crystal & space group & method & theoretical band gap [eV] \\
\hline
L-antimony(III) oxide fluoride & Pnma & HSE06 hybrid DFT & 4.13 \\
Ac2 Ba1 Mn1 S5 & I4/mcm & HSE06 hybrid DFT & 2.61 \\